Calculated properties

| Crystal | Space group | Functional | Electronic mean free path λ at T = 300 K weighted by contribution to the current [nm] | Spin polarisation of the current towards the majority spin [%] |
|---|---|---|---|---|
| CoRh3 | Pm-3m | DFT-PBEsol | 5.2 | -9 |